DFT results

At the self-consistent phonons (a learned potential corrected by PBEsol, on DFT's structure as the potential relaxed it when warm) level, Pb2Sn (P-3m1) (temperature: 300) shows a S_vib(300 K) from SCPH with a PBEsol-corrected MLIP of 179.4 J/(mol K) and a temperature above which SCPH gives no imaginary phonon modes (PBEsol-corrected potential) of 0.0 K.
According to self-consistent phonons (a learned potential corrected by PBEsol, on DFT's structure as the potential relaxed it when warm), NaPd2In (I4/mmm) (temperature: 300) has a S_vib(300 K) from SCPH with a PBEsol-corrected MLIP of 150.4 J/(mol K) and a temperature above which SCPH gives no imaginary phonon modes (PBEsol-corrected potential) of 0.0 K.
According to self-consistent phonons (a learned potential corrected by PBEsol, on DFT's structure as the potential relaxed it when warm), Ti2CuAl5 (P4/mmm) (temperature: 300) has a S_vib(300 K) from SCPH with a PBEsol-corrected MLIP of 188.0 J/(mol K) and a temperature above which SCPH gives no imaginary phonon modes (PBEsol-corrected potential) of 0.0 K.
At the self-consistent phonons (a learned potential corrected by PBEsol, on DFT's structure as the potential relaxed it when warm) level, ScZrN2 (P4/mmm) (temperature: 300) shows a S_vib(300 K) from SCPH with a PBEsol-corrected MLIP of 65.2 J/(mol K) and a temperature above which SCPH gives no imaginary phonon modes (PBEsol-corrected potential) of 0.0 K.
At the self-consistent phonons (a learned potential corrected by PBEsol, on DFT's structure as the potential relaxed it when warm) level, LaZn2Al2 (I4/mmm) (temperature: 300) shows a S_vib(300 K) from SCPH with a PBEsol-corrected MLIP of 163.0 J/(mol K) and a temperature above which SCPH gives no imaginary phonon modes (PBEsol-corrected potential) of 0.0 K.